Simulation summary

When tetragonal CuAgSe (P4/nmm, No. 129) is calculated with DFT (r2SCAN), the magnetic moment is 0.00 μB per formula unit.
When rhombohedral ScZn2SbO6 (R3, No. 146) is calculated with r²SCAN+rVV10, the total spin moment per formula unit is 0.00 μB.
We ran HSEsol on tetragonal PdFe2Nb3 (P4/mmm, No. 123) (remark: another spin order may be lower) and found that its magnetic moment is 4.14 μB per formula unit.
We ran DFT (r2SCAN) on Ir8Zn24B (P-1) and found that its magnetic moment per formula unit is 0.00 μB.